Q: What does DFT-r2SCAN give for intermetallic Pd₃PtGa (#62)?
A: The plasma frequency is 3.35 eV, the rms Fermi velocity is 2.78 ×10⁵ m/s, the resistivity times mean free path is 14.3 ×10⁻¹⁶ Ω m², the lowest plasma frequency is 3.07 eV, the highest plasma frequency is 3.55 eV and the resistivity times mean free path along best axis is 12.3 ×10⁻¹⁶ Ω m².

Task: estimate the r2SCAN+rVV10 result for C₁₂H₁₄Br₂I₄N₂Pb (#14).
Answer: elastic constant (C11) 24.6 GPa, elastic constant (C12) 8.5 GPa, elastic constant (C13) 9.9 GPa, elastic constant (C22) 12.3 GPa, elastic constant (C23) 11.5 GPa and elastic constant (C33) 27.7 GPa